Sn$_{4}$AuCo (R-3m)
functional: DFT-PBEsol
cell volume V (hexagonal axes): 392.0 Å³
number of formula units Z: 3

LiNbO3-type TiMgO$_{3}$
functional: r²SCAN+rVV10
volume of the conventional unit cell (hexagonal axes): 303.5 Å³
number of formula units Z: 6

ordered In$_{0.2}$Al$_{0.8}$ (R-3m)
functional: DFT-PBE
volume of the unit cell (hexagonal axes): 283.0 Å³
number of atoms in the cell: 15
volume per atom: 18.86 Å³

Al$_{3}$Zn$_{2}$Ca (P6/mmm)
functional: DFT-r2SCAN
conventional cell volume: 112.0 Å³
number of atoms in the cell: 6
volume per atom: 18.66 Å³

CdAgI$_{3}$ (C2/m)
functional: DFT (LDA)
conventional cell volume (Z = 4): 663.0 Å³

In$_{4}$Te$_{3}$ (Pnnm)
functional: revPBE
cell volume V: 996.2 Å³
number of atoms in the cell: 28
volume per atom: 35.58 Å³

Nb$_{5}$Hf (C2/m)
functional: DFT-r2SCAN
cell volume: 223.6 Å³
number of formula units Z: 2

ordered Ba$_{0.5}$Sr$_{0.5}$PbSe$_{2}$ (P2/m)
functional: DFT-r2SCAN
conventional cell volume (8 atoms): 253.9 Å³

Ga$_{5}$In$_{2}$P$_{7}$ (R3m)
functional: MACE-MPA-0+D3(BJ) (machine-learned potential)
unit cell volume (hexagonal axes): 917.0 Å³
number of formula units Z: 3

AlCu (P63/mmc)
functional: DFT-PBE
unit cell volume: 54.86 Å³
number of atoms in the cell: 4

RbCdBi (P4/nmm)
functional: r²SCAN+rVV10
cell volume: 211.9 Å³
number of formula units Z: 2
volume per atom: 35.32 Å³

Ru2CoPtAl4 (Cmmm)
functional: MACE-MPA-0 (machine-learned potential)
unit-cell volume (Z = 2): 213.7 Å³
volume per atom: 13.35 Å³